Formula, Symmetry, Functional, Result
CoRu2W, "R-3m, rhombohedral", PBEsol, unit-cell volume (hexagonal axes) 161.3 Å³; number of formula units Z 3; volume per atom 13.44 Å³
BaH2, "P42/mnm, tetragonal", PBEsol, unit cell volume (Z = 2) 145.0 Å³